Calculated properties

1. Rb3Ce(PO4)2 (space group P-3m1): r2SCAN+U mean atomic volume 17.1 Å3/atom
2. Mg3Mo2F12 (space group P-421m): r²SCAN mean atomic volume 12.4 Å3/atom
3. InGa4PAs4 (space group R3m), -0.75% (0001) biaxial strain: PET-OMAD-S+D3(BJ) (machine-learned potential) mean atomic volume 22.3 Å3/atom
4. TiGaPt10P2 (space group I4/mmm): r²SCAN mean atomic volume 15.2 Å3/atom